{"formula": "Al4 As2 P1 Sb1", "sg": "#121", "xc": "r2SCAN", "unit cell volume [Å³]": 379.5, "number of atoms in the cell": 16}
{"formula": "U2Cu2In", "sg": "P4/mbm", "xc": "PBEsol", "remark": "not the ground state", "unit cell volume (10 atoms) [Å³]": 193.3}
{"formula": "In2 Si1 Y5", "sg": "#55", "xc": "r2SCAN", "unit cell volume (Z = 2) [Å³]": 440.3, "volume per atom [Å³]": 27.52}
{"formula": "KFeF4 (potassium tetrafluoroferrate(III))", "sg": "#6", "xc": "PBE", "unit cell volume [Å³]": 283.7, "number of atoms in the cell": 18}
{"formula": "PdNiAuIn", "sg": "Pmmm", "xc": "HSE03", "volume of the conventional unit cell (Z = 1) [Å³]": 62.49, "volume per atom [Å³]": 15.62}
{"formula": "Cd1 Cu2 Se1 Sn1 Te3", "sg": "#8", "xc": "MACE-MPA-0 (machine-learned potential)", "unit cell volume (16 atoms) [Å³]": 475.6}
{"formula": "Ga1 O6 Sc3", "sg": "#146", "xc": "r2SCAN", "unit cell volume (hexagonal axes) [Å³]": 337.4, "number of formula units Z": 3}
{"formula": "Ag3 Zn4", "sg": "#139", "xc": "r2SCAN", "volume of the conventional unit cell [Å³]": 215.3, "number of atoms in the cell": 14}
{"formula": "Ga12 Pd6 Sr1", "sg": "#166", "xc": "r2SCAN", "unit-cell volume (hexagonal axes) [Å³]": 983.8, "number of formula units Z": 3, "volume per atom [Å³]": 17.26}
{"formula": "ZnTe (zinc telluride)", "sg": "#216", "xc": "PET-OMAD-S (machine-learned potential)", "unit cell volume [Å³]": 224.1, "number of formula units Z": 4, "volume per atom [Å³]": 28.01}
{"formula": "As2 O5 Si1", "sg": "#82", "xc": "r2SCAN", "volume of the unit cell [Å³]": 1000, "number of atoms in the cell": 32}
{"formula": "Hg4 Mg1 Te5", "sg": "#82", "xc": "r2SCAN", "unit cell volume [Å³]": 701.0, "number of formula units Z": 2, "volume per atom [Å³]": 35.05}
{"formula": "thortveitite-type scandium digermanate", "xc": "r2SCAN", "volume of the unit cell [Å³]": 274.3, "number of atoms in the cell": 22, "volume per atom [Å³]": 12.47}
{"formula": "Al2 Hg1 Te4", "sg": "#121", "xc": "HSE06+D3", "unit-cell volume [Å³]": 423.2, "number of formula units Z": 2}
{"formula": "TlInF6", "sg": "R-3", "xc": "PBEsol", "conventional cell volume (hexagonal axes) [Å³]": 375.2, "number of atoms in the cell": 24, "volume per atom [Å³]": 15.63}
{"formula": "Mo1 W2", "sg": "#139", "xc": "PBE", "unit cell volume (Z = 2) [Å³]": 95.55}
{"formula": "marcasite ruthenium diphosphide", "xc": "PBE", "unit-cell volume [Å³]": 88.27, "number of formula units Z": 2}
{"formula": "Ge1 O2 Pb1", "sg": "#36", "xc": "PBEsol", "cell volume V (16 atoms) [Å³]": 263.5}
{"formula": "Ca2 Cd1 Mg1 P4 Sr2", "sg": "#8", "xc": "PET-OMat-S (machine-learned potential)", "unit cell volume [Å³]": 505.0, "number of formula units Z": 2}
{"formula": "ThSe3 (thorium triselenide)", "sg": "#11", "xc": "vdW-DF-cx", "cell volume V [Å³]": 227.0, "number of formula units Z": 2}
{"formula": "ZrHgCd", "sg": "Pnma", "xc": "r2SCAN", "cell volume [Å³]": 254.8, "number of atoms in the cell": 12}
{"formula": "Bi1 Nb1 O6 Ti1", "sg": "#33", "xc": "r²SCAN+rVV10", "volume of the conventional unit cell [Å³]": 438.8, "number of atoms in the cell": 36}
{"formula": "La2Se3", "sg": "R-3c", "xc": "SOGGA", "conventional cell volume (hexagonal axes, Z = 6) [Å³]": 957.5, "volume per atom [Å³]": 31.92}
{"formula": "Ir3 La1", "sg": "#166", "xc": "revTPSS", "volume of the conventional unit cell (hexagonal axes) [Å³]": 653.0, "number of formula units Z": 9}
{"formula": "RuMoN2", "sg": "P-6m2", "xc": "PET-OMat-S (machine-learned potential)", "cell volume (4 atoms) [Å³]": 41.46, "volume per atom [Å³]": 10.36}
{"formula": "O2 Sc2 Te1", "sg": "#164", "xc": "LAK", "conventional cell volume [Å³]": 81.96, "number of atoms in the cell": 5}
{"formula": "Co2 Ge2 Pr1", "sg": "#139", "xc": "r2SCAN", "volume of the unit cell (Z = 2) [Å³]": 169.0}
{"formula": "Cd2 Pb1 Te3", "sg": "#156", "xc": "PBE+D3", "unit cell volume (6 atoms) [Å³]": 229.6}
{"formula": "BaTiCO", "sg": "P3m1", "xc": "PW91", "unit-cell volume (4 atoms) [Å³]": 75.04}
{"formula": "AlBN2", "sg": "P-6m2", "xc": "rev-vdW-DF2", "volume of the unit cell [Å³]": 45.46, "number of atoms in the cell": 4}
{"formula": "ZrSSe", "sg": "I212121", "xc": "MACE-MPA-0 (machine-learned potential)", "cell volume [Å³]": 404.4, "number of formula units Z": 4}
{"formula": "Cu1 Ga1 Nb4", "sg": "#97", "xc": "HISS", "unit cell volume [Å³]": 196.3, "number of atoms in the cell": 12, "volume per atom [Å³]": 16.36}